Computed values

According to r2SCAN, HfWMo2N4 in P3m1 has a unit cell volume (Z = 1) of 83.47 Å³.
At the r²SCAN+rVV10 level, Y2NiSb4 in P-4m2 shows a cell volume (Z = 1) of 172.3 Å³ and a volume per atom of 24.62 Å³.
At the LDA level, RbClF in I4/mmm shows a volume of the unit cell (12 atoms) of 271.0 Å³.
At the r²SCAN+D3(BJ) level, Ti2Sn2S7Se in P3m1 shows a unit-cell volume of 258.5 Å³ and a number of formula units Z of 1.
According to LDA, Zn2SSe in P-4m2 has a cell volume V of 79.77 Å³ and a number of formula units Z of 1.
According to r²SCAN+rVV10, MgAl3Te4I in R3m has a unit cell volume (hexagonal axes, 27 atoms) of 855.1 Å³ and a volume per atom of 31.67 Å³.
According to r²SCAN+rVV10, In2SiTe6 in C2/c has a unit-cell volume (36 atoms) of 1348 Å³.
At the r2SCAN level, ordered Si0.5Ge0.5 in Pmma shows a conventional cell volume of 85.43 Å³ and a number of atoms in the cell of 4.
At the r²SCAN+rVV10 level, In2SnSe3 in P2_1/m shows a cell volume V (12 atoms) of 343.3 Å³.
At the r2SCAN level, RuGa2 in P4/mmm shows a unit-cell volume of 50.13 Å³ and a number of atoms in the cell of 3.
According to r²SCAN+D3(BJ)-ATM, Ba2Ag2AsSb in P-6m2 has a unit-cell volume of 176.1 Å³ and a number of formula units Z of 1.
According to PW91, LaIrSi3 in I4mm has a conventional cell volume of 184.9 Å³ and a number of formula units Z of 2.
According to r2SCAN, CrWO3F3 in R3 has a unit cell volume (hexagonal axes, Z = 3) of 314.4 Å³ and a volume per atom of 13.10 Å³.
According to SevenNet-0 (machine-learned potential), BiS2 in C2/m has a conventional cell volume of 596.2 Å³ and a number of atoms in the cell of 24.
At the r2SCAN level, KLu2F7 in Cmmm shows a volume of the conventional unit cell of 321.2 Å³ and a number of atoms in the cell of 20.
According to PET-OMAD-S (machine-learned potential), KGaTe2 in I4/mcm has a volume of the unit cell (Z = 4) of 492.8 Å³.
According to r2SCAN, Zr3Ag2Al7 in R-3m has a unit cell volume (hexagonal axes, 36 atoms) of 627.1 Å³.
At the r²SCAN+U level, NaVSO3F4 in P2_1/m shows a volume of the conventional unit cell (20 atoms) of 301.2 Å³ and a volume per atom of 15.06 Å³.
At the PBE level, YMgInTe3 in R3m shows a unit cell volume (hexagonal axes) of 625.1 Å³ and a number of atoms in the cell of 18.
According to PBE, Ge2N2O in Cmc21 has a volume of the conventional unit cell (Z = 4) of 287.3 Å³.
At the r²SCAN+U level, BaNiO2 in Ima2 shows a volume of the unit cell of 267.7 Å³, a number of formula units Z of 4 and a volume per atom of 16.73 Å³.
At the PW91 level, Ta3Au in Fm-3m shows a unit cell volume (16 atoms) of 287.4 Å³.
At the PET-OMat-S (machine-learned potential) level, Pb3HgSe2Te2 in Amm2 shows a volume of the unit cell of 532.5 Å³ and a number of formula units Z of 2.
At the r2SCAN level, PtRhO4 in Cmmm shows a conventional cell volume (Z = 2) of 127.7 Å³.